DFT results

Calculations on PbI₂ (space group P6̄2m, No. 189) with PBE yield an energy of formation of -0.53 eV per atom. Experimentally, PbI2 (CdI2 type, P-3m1) has a formation enthalpy of -41.85 kcal/mol (298 K).
Calculations on V₃O₄F (space group Cc, No. 9) with r2SCAN+U yield an energy of formation of -2.61 eV per atom.
Calculations on HfWVC₃ (space group P3m1, No. 156) with PET-OMAD-S (machine-learned potential) yield a lowest optical phonon at the zone centre (negative if imaginary) of 101.1 cm⁻¹.
With r2SCAN+D4, we obtain for AlSb₂S₂Br₅ (space group P1̄, No. 2) a volume of 33.4 Å³ per atom.
With r2SCAN+rVV10, we obtain for AgInTe2 (space group I-42d) a density of 5.93 g/cm³, an energy above competing phases of -23 meV/atom and a cohesive energy of 3.03 eV/atom. Experimentally, it has a density of 6.08 g/cm³ (chalcopyrite) and a cohesive energy of 2.68 eV per atom (mass spectrometry).
With r2SCAN+U, we obtain for RbMnClF₃ (space group P6̄2m, No. 189) a density of 3.16 g/cm³ and an energy above competing phases of 86 meV/atom.
With r2SCAN, we obtain for B2 RuAl ((111) biaxial strain, ε = -2.25%) a density of states within about 0.2 eV of the Fermi level of 0.721 states/eV per atom, a mean Fermi velocity of 5.957 10⁵ m/s, a Drude plasma energy (mean over directions) of 8.197 eV, a Drude plasma energy (in the basal plane) of 8.275 eV, a Drude plasma energy (along c) of 8.038 eV and a resistivity times mean free path, ρλ (mean over directions) of 5.488 10⁻¹⁶ Ω m².
With r2SCAN, we obtain for Hf₃Ir₃BeSi₂ (space group P6̄2m, No. 189) an energy of formation of -1.08 eV per atom.